| Formula | Symmetry | Functional | Result |
|---|---|---|---|
| As2Te2Se | R-3m | r²SCAN+rVV10 | exfoliation energy 21.0 meV/Å²; exfoliation energy 57 meV/atom; layer ionisation energy 5.03 eV |
| PdO₂ | P3̄m1, no. 164 | r²SCAN+rVV10 | exfoliation energy 26.6 meV/Å²; exfoliation energy 71 meV/atom; layer ionisation energy 7.93 eV; layer electron affinity 6.15 eV |
| NaH2PO2 | C2/m | r²SCAN+rVV10 | exfoliation energy 8.3 meV/Å²; exfoliation energy 25 meV/atom; layer ionisation energy 6.63 eV; layer electron affinity 0.76 eV; layer thickness between outermost nuclei 5.20 Å |
| YVS4 | P-1 | r²SCAN+rVV10 | exfoliation energy 15.3 meV/Å²; exfoliation energy 55 meV/atom; layer ionisation energy 6.94 eV; layer electron affinity 5.32 eV |
| W2N3 | P63/mmc | r²SCAN+rVV10 | exfoliation energy 32.1 meV/Å²; exfoliation energy 46 meV/atom; exfoliation energy from a better stacking 39.3 meV/Å²; layer states at Fermi level 0.36 per eV per atom; layer work function 7.22 eV |
| CrCl₃ | C2/m, no. 12 | r²SCAN+U+rVV10 | exfoliation energy 12.9 meV/Å²; exfoliation energy 50 meV/atom; layer ionisation energy 7.72 eV; layer electron affinity 4.90 eV |
| C14H24N6Rb2 | P-1 | r²SCAN+rVV10 | exfoliation energy 14.0 meV/Å²; exfoliation energy 13 meV/atom; layer ionisation energy 2.14 eV; layer electron affinity 1.29 eV; layer thickness between outermost nuclei 8.90 Å |